| Compound | Space group | System | Method | Remark | Result |
|---|---|---|---|---|---|
| tetragonal Sc₂Si | P4/nmm, tetragonal | - | r²SCAN | - | field gradient Vzz (Si) -0.43 ×10²¹ V/m²; field gradient's asymmetry (Si) 0.00 |
| orthorhombic Zr₄CuN₂ | Cmcm, orthorhombic | - | r²SCAN | - | mean interband ε2 from 800 to 2500 nm 31 |
| tetragonal MgAg₄ | I4/m, tetragonal | - | r²SCAN | - | mean Bader charge (Mg) 1.57 e; mean Bader charge (Ag) -0.39 e |
| NiTa3N2 | P-6m2 | - | PBEsol | - | volume 12.1 Å³ per atom |
| Sc3RuGaAl2Ge2 | Amm2 | - | r²SCAN | - | interband ε2 (3 eV) 21; interband ε2 (5 eV) 11 |
| α-trizinc divanadate | - | Zn vacancy diffusion, ion charge: 2, path: the easiest that leads in all three directions | r²SCAN on a learned potential's paths | - | migration barrier in all three directions 1.14 eV |
| Ba3VO5 | I4/mcm | - | r²SCAN+U | - | electron density of states mass 7.3 m_e; effective density of conduction states at 300 K 4.9e+20 per cm³; distance to the next conduction band of its spin 0.37 eV; hole mass 47 m_e; hole density of states mass 18 m_e; effective density of valence states at 300 K 1.9e+21 per cm³ |
| Rb4RuO4 | C2/m | - | r²SCAN | - | volume 21.2 Å³ per atom |
| Ni8AlB2 | C2/m | - | r²SCAN | - | resistivity times mean free path along worst axis 14.2 ×10⁻¹⁶ Ω m² |
| Pm-3n V3Sb(100) on Fm-3m CdO(100) | - | - | r²SCAN+rVV10 | - | shortest distance across 1.81 Å; interface dipole 0.03 eV |
| MnFe4Al3 | P4/mmm | - | r²SCAN | - | magnetisation 0.44 T; spin polarisation at Fermi level -19 % |
| monoclinic TlSbH₂F₈ | C2/m, monoclinic | - | r²SCAN+rVV10 | - | field gradient Vzz (H) 3.85 ×10²¹ V/m²; field gradient's asymmetry (H) 0.01; quadrupole coupling size (H) 0.266 MHz; highest NQR line (H) 0.200 MHz |
| trigonal KLiNpBr₆ | P3̄1c, trigonal | - | r²SCAN+rVV10 | - | theoretical band gap 1.73 eV |
| rhombohedral InCrF₆ | R3̄, rhombohedral | - | r²SCAN+U and HSE06 | - | highest polar longitudinal frequency 669 cm-1 |
| Sc3MgC | Pmmm | - | r²SCAN | - | mean Bader charge (Sc) 1.17 e; mean Bader charge (Mg) -1.03 e; mean Bader charge (C) -2.49 e |
| monoclinic Ge₄Si₇C | Pm, monoclinic | - | r²SCAN | - | density 3.624 g/cm³; mean distance to the nearest neighbour 2.233 Å; lattice constant a 6.558 Å; lattice constant b 3.774 Å; lattice constant c 9.239 Å; β of the conventional cell 90.04 ° |
| cubic Pt₆CuSb | Fm3̄m, cubic | - | PET-OMat-S (machine-learned potential) | - | lowest optical phonon at the zone centre (negative if imaginary) 16.54 cm⁻¹ |
| amorphous arsenic-antimony-selenium (17 at.% As, 50 at.% Sb and 33 at.% Se) | - | - | r²SCAN+rVV10 | a learned potential made the glass | density 5.61 g/cm³ |
| Ge3Te2Se | P-3m1 | - | r²SCAN + SOC | The undoped crystal's own electrons and holes change the coefficient by 10 μV/K or more up to 10¹⁸ per cm³ at 300 K, up to 10¹⁹ at 600 K and up to 10²⁰ at 900 K, and the second set's often at heavier doping and lower temperature too. Those values hang on the gap, and on giving electrons and holes the same relaxation time. r2SCAN usually makes a gap too narrow. HSE06 gives these bands a gap of 0.29 eV | undoped carriers of each sign (300 K) 3.7e+17 per cm³; undoped carriers of each sign (600 K) 4.2e+18 per cm³; undoped carriers of each sign (900 K) 2e+19 per cm³ |
| Sr2GdBiO6 | P21/c | - | r²SCAN | - | electron mass (along b) 0.59 m_e; electron mass (at 15° from the normal to the ab plane) 0.61 m_e; electron mass (at 15° from a) 0.71 m_e |
| tetragonal CrTiMoO₆ | P4₂nm, tetragonal | - | r²SCAN+U | - | elastic constant (C11) 310 GPa; elastic constant (C12) 208 GPa; elastic constant (C13) 168 GPa; elastic constant (C33) 433 GPa; elastic constant (C44) 124 GPa; elastic constant (C66) 228 GPa |
| triclinic SrV₂(P₂O₇)₂ | P1̄, triclinic | temp. 300 K | r²SCAN+U | - | frequency below which heat is carried in 100 nm grains (50%) 98 cm-1; frequency below which heat is carried in 100 nm grains (90%) 350 cm-1 |
| monoclinic yttrium trichloride | C2/m, monoclinic | holes | r²SCAN + SOC | - | highest power factor over relaxation time (300 K) 8.1 ×10¹⁰ W/(m K² s); highest power factor over relaxation time (600 K) 15 ×10¹⁰ W/(m K² s); highest power factor over relaxation time (900 K) 19 ×10¹⁰ W/(m K² s) |
| tetragonal Hf₃FeRu₄ | P4/mmm, tetragonal | - | r²SCAN + SOC | - | magnetic anisotropy constant -0.65 MJ/m³; magnetic anisotropy energy -0.52 meV per magnetic atom; spin magnetisation 0.41 T |
| tetragonal La₂CoZnTe | P4/mmm, tetragonal | - | r²SCAN+rVV10 | - | elastic constant (C11) 94.8 GPa; elastic constant (C12) 49.4 GPa; elastic constant (C13) 34.3 GPa; elastic constant (C33) 161 GPa; elastic constant (C44) 30.1 GPa; elastic constant (C66) 34.8 GPa |
| orthorhombic Zr₂BN(001) surface | Cmcm, orthorhombic | t_film = 12.7 Å | r²SCAN | - | mean distance to the nearest neighbour 2.096 Å; distance between the film's outermost nuclei 11.37 Å; shortest distance between two atoms 1.747 Å |
| orthorhombic ordered Cd₀.₅Zn₀.₅S | Pmc2₁, orthorhombic | In substitutional on Cd | HSE06 | further charges may be stable | transition level above valence band (+1/0) 2.58 eV; transition level below conduction band (+1/0) 0.03 eV |
| RhAg8 | I4/mmm | - | vdW-DF3-opt1 | doubtful: it includes the strain energy of another functional's geometry | formation energy 0.08 eV per atom |
| cubic Na₃AuO | Pm3̄m, cubic | - | r²SCAN | - | energy above hull 37 meV/atom; cohesive energy 2.82 eV/atom; density 5.00 g/cm³; formation energy with spin-orbit coupling -0.892 eV/atom |
| Ag4SbTe4 | C2/m | - | r²SCAN+rVV10 | - | plasma frequency 2.57 eV; rms Fermi velocity 4.48 ×10⁵ m/s; resistivity times mean free path 36.4 ×10⁻¹⁶ Ω m²; lowest plasma frequency 1.22 eV; highest plasma frequency 3.28 eV; resistivity times mean free path along best axis 23.3 ×10⁻¹⁶ Ω m² |
| CH4N4O2 | Fdd2 | - | r²SCAN+rVV10 shifted to the HSE06 gap | - | onset of direct absorption at 1 per μm 4.73 eV; theoretical onset above band gap 0.28 eV; onset of direct absorption at 10 per μm 4.75 eV; direct absorption at 589 nm 0.00 per μm; efficiency of an ideal solar cell 0.5 μm thick by direct absorption 0.0 % |
| tetragonal TiV₄W₃ | P4/mmm, tetragonal | - | r²SCAN | - | net magnetic moment 0.29 μB per atom |